1. ScTe3 (P2_1/m): r2SCAN+rVV10 magnetic moment 0.00 μB per formula unit
2. BiFeO3 (BFO) (R-3c): revTPSS (remark: other calculations of this phase find no net moment) magnetic moment 4.01 μB per formula unit
3. Li2SrSe2 (P-3m1): r2SCAN magnetic moment 0.00 μB per formula unit
4. ThOsBe (I4_1md): r2SCAN+rVV10 magnetic moment 0.00 μB per formula unit
5. Na8VO6 (P1): r2SCAN (remark: another spin order may be lower) magnetic moment 1.01 μB per formula unit
6. ErHf3N4 (Pm-3m): r2SCAN (remark: 4f moments left out) magnetic moment 0.00 μB per formula unit
7. NiCr2O7 (nickel dichromate) (R-3): r2SCAN+U+rVV10 (remark: the magnetic order is undecided) magnetic moment 2.0 μB per formula unit
8. Na3CeBr6 (C2): r2SCAN+U magnetic moment 1.0 μB per formula unit
9. CoPd (C2/m): AM05 (remark: another spin order may be lower) magnetic moment 2.20 μB per formula unit
10. FeSb2F8 (C2/m): PBEsol (remark: another spin order may be lower) magnetic moment 4.00 μB per formula unit
11. Cr3Pt12Al (P4/mmm): r2SCAN magnetic moment 8.85 μB per formula unit
12. K5CoSeO2 (P4/mmm): MS-PBEl (remark: other calculations of this phase find no net moment) magnetic moment 2.00 μB per formula unit
13. Li6CuB4O10 (P1): r2SCAN magnetic moment 1.00 μB per formula unit
14. YMg2Pt (Cmcm): r2SCAN magnetic moment 0.00 μB per formula unit
15. ErGa (Cmcm): SCAN+rVV10 magnetic moment 3.32 μB per formula unit
16. Bi3O2S2Cl (I4mm): r2SCAN+rVV10 magnetic moment 0.00 μB per formula unit
17. Sn4SbSe3 (Pm-3m): r2SCAN magnetic moment 0.00 μB per formula unit
18. TiRuO4 (P2_1/c): BLYP magnetic moment 0.28 μB per formula unit
19. AuTcCl6 (P-1): r2SCAN magnetic moment 0.00 μB per formula unit
20. K2CoAs2O7 (P-421m): r2SCAN magnetic moment 0.00 μB per formula unit
21. FeIr2 (P-3m1): r2SCAN+SOC (remark: other calculations of this phase find no net moment) magnetic moment 3.03 μB per formula unit
22. BaPt2 (P6/mmm): r2SCAN magnetic moment 0.00 μB per formula unit
23. Li2NiCrO4 (P2/m): r2SCAN+U magnetic moment 4.0 μB per formula unit
24. AgI (P3m1): HSEsol magnetic moment 0.00 μB per formula unit